monoclinic BaAs<sub>2</sub>O<sub>6</sub> (C2/c), n-type conduction / r2SCAN + spin-orbit coupling / Seebeck coefficient at 300 K (doping 1e+18 per cm³) -410 μV/K / Seebeck coefficient at 300 K (doping 1e+19 per cm³) -218 μV/K / Seebeck coefficient at 300 K (doping 1e+20 per cm³) -72 μV/K
melt-quenched amorphous Se<sub>0.35</sub>Te<sub>0.33</sub>Ge<sub>0.32</sub> / r2SCAN+rVV10 (remark: a learned potential made the glass; its conductivities tend to be high) / Cahill-Pohl minimum thermal conductivity at 300 K 0.26 W/(m K) / Cahill-Pohl minimum thermal conductivity at high temperature 0.26 W/(m K) / longitudinal speed of sound 2.24 km/s / transverse speed of sound 1.24 km/s